At the r²SCAN+SOC level, triclinic CaAg₂SiS₃Se in P1 shows a unit-cell volume of 177.1 Å³ and a number of atoms in the cell of 8.
At the GGA-PBEsol level, rhombohedral LuInC₃N₆ in R3c shows a unit-cell volume (hexagonal axes, 66 atoms) of 966.9 Å³.
According to r²SCAN, tetragonal ThPd₅Al₂ in I4/mmm has a unit-cell volume of 262.7 Å³, a number of atoms in the cell of 16 and a volume per atom of 16.42 Å³.
According to GGA-PBEsol, rock-salt calcium monoselenide has a unit-cell volume of 201.9 Å³, a number of formula units Z of 4 and a volume per atom of 25.24 Å³.
At the GGA-PBEsol level, rhombohedral Mg₃Zn₂O₅ in R-3m shows a unit-cell volume (hexagonal axes, 30 atoms) of 285.0 Å³.
According to PET-OMat-S (machine-learned potential), orthorhombic TiAu₆Al₆ in Immm has a unit-cell volume (Z = 2) of 462.9 Å³.
At the r²SCAN+D4 level, monoclinic GeBr₃ in C2/m shows a unit-cell volume of 569.0 Å³ and a number of atoms in the cell of 16.
According to PBE+U, Ag5MnAsO6 in P-31c has a unit-cell volume of 349.4 Å³, a number of formula units Z of 2 and a volume per atom of 13.44 Å³.
According to r²SCAN, Sm2CdGe2 in P4/mbm has a unit-cell volume (10 atoms) of 234.5 Å³.
At the HSE06 level, MgVO3 in Cmcm shows a unit-cell volume (Z = 4) of 276.4 Å³.
According to vdW-DF-cx, hexagonal Mg₃ZnO₄ in P-6m2 has a unit-cell volume (8 atoms) of 91.67 Å³.
At the PET-MAD-S 1.6 (machine-learned potential) level, orthorhombic Cu₂InAlSe₄ in Fmm2 shows a unit-cell volume of 736.8 Å³ and a number of formula units Z of 4.
According to LDA, Bi3SbSe4Cl4 in Cm has a unit-cell volume of 661.4 Å³, a number of atoms in the cell of 24 and a volume per atom of 27.56 Å³.
According to GGA-PBEsol, tetragonal Ca₂MgPd₄Al₃ in P-4m2 has a unit-cell volume of 190.7 Å³ and a number of atoms in the cell of 10.
At the r²SCAN+SOC level, orthorhombic Li₂PtS₂ in Cmc2₁ shows a unit-cell volume (20 atoms) of 330.7 Å³ and a volume per atom of 16.54 Å³.
At the r²SCAN level, hexagonal AcNiAl in P-62m shows a unit-cell volume of 197.5 Å³, a number of formula units Z of 3 and a volume per atom of 21.95 Å³.
At the GGA-PBEsol level, Fe2Rh3Pt2Ni in Pmm2 shows a unit-cell volume (Z = 1) of 104.0 Å³ and a volume per atom of 13.00 Å³.
At the PET-MAD-S 1.6 (machine-learned potential) level, CdPbS2 in Pmmn shows a unit-cell volume (Z = 2) of 187.4 Å³.
According to PET-OMat-S (machine-learned potential), tetragonal Rh₂PtSn in P4/mmm has a unit-cell volume of 63.49 Å³ and a number of formula units Z of 1.
At the r²SCAN level, tetragonal Be₂SiS₄ in I-4 shows a unit-cell volume (14 atoms) of 237.0 Å³.
At the r²SCAN+rVV10 level, trigonal caesium hexafluorohafnate (Cs₂HfF₆) in P-3m1 shows a unit-cell volume (Z = 1) of 169.1 Å³ and a volume per atom of 18.79 Å³.
According to SevenNet-0 (machine-learned potential), orthorhombic Ni₂SnSb in Pmmn has a unit-cell volume (Z = 2) of 139.3 Å³.
According to r²SCAN, tetragonal RbScCl₂F₂ in P4/mmm has a unit-cell volume of 139.4 Å³ and a number of atoms in the cell of 6.
At the rSCAN level, B1 lead monosulfide shows a unit-cell volume of 210.8 Å³ and a number of formula units Z of 4.